Computed values

Task: estimate the PBEsol result for Li7N2F [R3m].
Answer: volume of the unit cell (hexagonal axes) 277.8 Å³ and number of formula units Z 3

Q: What does MACE-MPA-0 (machine-learned potential) give for DyO<sub>4</sub>Ta [#13] (remark: not the ground state)?
A: The cell volume (Z = 2) is 151.2 Å³ and the volume per atom is 12.60 Å³.

Q: What does PBEsol give for BIn<sub>3</sub>N<sub>7</sub>Sc<sub>3</sub> [#160]?
A: The cell volume (hexagonal axes, 42 atoms) is 460.0 Å³ and the volume per atom is 10.95 Å³.

Task: estimate the revPBE result for full-Heusler Co<sub>2</sub>FeIn.
Answer: cell volume (Z = 4) 218.1 Å³ and volume per atom 13.63 Å³

Task: estimate the r2SCAN result for Ca<sub>2</sub>NNpSn [#123].
Answer: volume of the conventional unit cell 116.3 Å³ and number of atoms in the cell 5

Task: estimate the PBEsol result for BiCa<sub>2</sub>O<sub>6</sub>Ta [#12].
Answer: unit cell volume (Z = 2) 276.4 Å³

Q: What does PBEsol give for Rb2KCu3Sb2 (rubidium potassium copper antimonide) [R-3m]?
A: The volume of the conventional unit cell (hexagonal axes) is 704.8 Å³ and the number of atoms in the cell is 24.

Task: estimate the HSE06 result for Pb<sub>2</sub>SSe<sub>2</sub>Sn<sub>2</sub>Te [#25].
Answer: cell volume V (8 atoms) 238.8 Å³ and volume per atom 29.85 Å³

Task: estimate the r2SCAN result for HgLi<sub>2</sub>SiTe<sub>4</sub> [#121].
Answer: unit cell volume (16 atoms) 489.6 Å³ and volume per atom 30.60 Å³

Q: What does MACE-MPA-0 (machine-learned potential) give for Ge<sub>3</sub>NbO<sub>8</sub> [#115]?
A: The conventional cell volume is 126.0 Å³ and the number of formula units Z is 1.

Q: What does MACE-MPA-0 (machine-learned potential) give for Ir<sub>5</sub>Ni [#123]?
A: The conventional cell volume is 83.42 Å³ and the number of formula units Z is 1.

Task: estimate the PBE0-1/3 result for AlInPSb [#17].
Answer: cell volume 214.7 Å³, number of atoms in the cell 8 and volume per atom 26.84 Å³

Task: estimate the r2SCAN+U result for Cr<sub>2</sub>Li<sub>4</sub>O<sub>7</sub>Tc [#1].
Answer: unit cell volume (Z = 1) 122.2 Å³ and volume per atom 8.730 Å³

Q: What does LDA give for cubic Cl<sub>3</sub>CsSn?
A: The unit cell volume is 158.8 Å³ and the number of atoms in the cell is 5.

Q: What does PBE give for CN<sub>2</sub>Nb<sub>2</sub>Zr [#71]?
A: The conventional cell volume (12 atoms) is 136.7 Å³ and the volume per atom is 11.39 Å³.

Q: What does r2SCAN+U+rVV10 give for Br<sub>5</sub>K<sub>2</sub>V [#5]?
A: The volume of the conventional unit cell is 568.6 Å³ and the number of formula units Z is 2.